Simulation summary

When a stack of two Li2TeO3 monolayers is calculated with r²SCAN+rVV10 (remark: this method failed a lab check: normal stiffness), the out-of-plane interlayer stiffness is 48.5 GPa/nm.
When NdRh4B4 (P4_2/nmc) is calculated with r²SCAN, the rms vibrational amplitude of neodymium along a single axis at T = 0 K is 0.032 Å, the rms vibrational amplitude of rhodium along a single axis at T = 0 K is 0.034 Å and the rms vibrational amplitude of boron along a single axis at T = 0 K is 0.063 Å.
When Ca3Ni4P4 (Immm) is calculated with r²SCAN, the bare plasma frequency ωpl is 3.58 eV, the √⟨v_F²⟩ is 3.74 ×10⁵ m/s, the interconnect figure of merit ρλ is 15.0 ×10⁻¹⁶ Ω m², the minimum plasma frequency is 3.21 eV, the highest plasma frequency ωp in any direction is 4.19 eV and the ρλ product along the best axis is 11.3 ×10⁻¹⁶ Ω m².
We ran r²SCAN+rVV10 on C6H18Cl4CoN2 (P-1) and found that its μ_Co is 2.48 μ_B.
When the ScNiSi/ZnO(0001) interface is calculated with r²SCAN with HSE06 band edges (remark: this method failed its lab check), the n-type barrier height is -0.24 eV and the p-type barrier height is 2.74 eV.
We ran GGA-PBEsol on AlB2-type tungsten diboride and found that its formation energy per atom is -0.13 eV atom⁻¹.
When ordered Rb0.875Na0.125Si (Pa-3) is calculated with r²SCAN shifted to the HSE06 gap, the long-wavelength index of refraction is 2.52, the high-frequency dielectric constant is 6.34, the n(589 nm) is 3.03, the direct absorption edge (α = 1 μm⁻¹) is 2.34 eV, the theoretical absorption onset energy minus bandgap is 0.03 eV and the direct absorption edge (α = 10 μm⁻¹) is 2.38 eV.
We ran r²SCAN on AlH2P3O10 (P2_1/c) and found that its aluminum electric field gradient (Vzz) is -0.67 ×10²¹ V/m², its Al quadrupolar asymmetry parameter ηQ is 0.61, its abs(CQ) for Al is 2.38 MHz and its max. NQR freq. (Al) is 0.672 MHz.
We ran r²SCAN on Ti2MnIr2CuAl2 (P-4m2) and found that its elastic stiffness constant C11 is 370 GPa, its elastic stiffness constant C12 is 109 GPa, its elastic stiffness constant C13 is 157 GPa, its elastic stiffness constant C33 is 312 GPa, its elastic stiffness constant C44 is 131 GPa and its elastic stiffness constant C66 is 88.2 GPa.
When the hydrogen interstitial (H_i) in ordered Mg0.2Zn0.8S (P3m1) is calculated with r²SCAN with HSE06 band edges, the charge-state transition level (+/-) referenced to the VBM is 1.80 eV and the charge-state transition level (+/-) under the CBM is 1.65 eV.
We ran r²SCAN on Hf2TiTaN (P4/mmm) and found that its N 2p PDOS per atom integrated over occupied states is 4.1 and its N 2p-band center vs. EF (occupied states) is -5.05 eV.
When a native potassium interstitial (K_i) in KSc2F7 (Cmmm) (under the most favorable growth conditions for the defect) is calculated with r²SCAN with HSE06 band edges (remark: further charges may be stable), the formation energy at the VBM for charge state +1 is -6.46 eV.
We ran r²SCAN shifted to the HSE06 gap on K2Pb2O3 (I213) and found that its long-wavelength index of refraction is 2.17, its high-frequency dielectric constant is 4.70, its n(589 nm) is 2.37, its direct absorption edge (α = 1 μm⁻¹) is 2.46 eV, its theoretical absorption onset energy minus bandgap is 0.12 eV and its direct absorption edge (α = 10 μm⁻¹) is 3.16 eV.
When C15H30O4 (P1) is calculated with r²SCAN+rVV10 shifted to the HSE06 gap, the direct absorption edge (α = 1 μm⁻¹) is 7.14 eV, the theoretical absorption onset energy minus bandgap is 0.25 eV, the direct absorption edge (α = 10 μm⁻¹) is 8.32 eV, the linear absorption coefficient (direct transitions, 589 nm) is 0.00 per μm and the ideal PCE at 0.5 μm absorber thickness (direct transitions only) is 0.0 %.
When AcRhSbO (P4/nmm) is calculated with r²SCAN, the Sb 5s PDOS per atom integrated over occupied states is 1.5, the Sb 5s-band center vs. EF (occupied states) is -10.29 eV, the Sb 5p PDOS per atom integrated over occupied states is 3.3, the Sb 5p-band center vs. EF (occupied states) is -3.70 eV, the O 2p PDOS per atom integrated over occupied states is 4.6 and the O 2p-band center vs. EF (occupied states) is -4.17 eV.
We ran r²SCAN on UNiC2 (P4/nmm) and found that its formation energy per atom is -0.20 eV atom⁻¹.